First-principles data

With r²SCAN, we obtain for Y5Ir4Pd [#123] a total m_s (with SOC) of 0.22 μB per formula unit.

Calculations on CaIr2Si [#141] with r²SCAN yield a total m_s (with SOC) of 0.10 μB per formula unit.